With PBE, we obtain for ordered BaTe₀.₅Se₀.₅ (space group P4/mmm) (remark: doubtful: it includes the strain energy of another functional's geometry) an energy of mixing from BaSe and BaTe in the Fm-3m structure of 22.41 meV/atom.